Computed values

crystal & functional & volume of the conventional unit cell (Z = 2) [Å³] \\
\hline
defect chalcopyrite mercury indium selenide & optB88-vdW & 413.0 \\